Computed values

[SCAN] LiPd5As in P4/mmm: volume of the unit cell = 105.8 Å³, number of formula units Z = 1, volume per atom = 15.11 Å³